formula & symmetry & method & result \\
\hline
C4H4N8 & P21/c & r²SCAN+rVV10 shifted to the HSE06 gap & refractive index for 589 nm light polarised at an angle of 33° to the a-axis 1.64; principal refractive index at 589 nm (axis inclined 57° to c) 1.87; n (E ∥ b, λ = 589 nm) 2.06 \\
La2Hf2O7(110) [Fd-3m] on a Ba2ZrS4(110) [I4/mmm] substrate & - & r²SCAN+rVV10 & work of separation 0.87 J m-2; shortest interatomic distance across the interface 1.96 Å; interfacial dipole energy -0.91 eV \\
CaSmCuO3Cl & P4/nmm & r²SCAN+U & Cu quadrupolar coupling magnitude 40.8 MHz; highest Cu NQR frequency 20.4 MHz; Vzz(Cl) 0.122 ×10²¹ V/m²; EFG asymmetry parameter η at the Cl site 0.00; Cl quadrupolar coupling magnitude 0.242 MHz; highest Cl NQR frequency 0.121 MHz \\
MgCoGe2O6 & C2/c & r²SCAN+U & net magnetic moment μ 0.00 μ_B/atom \\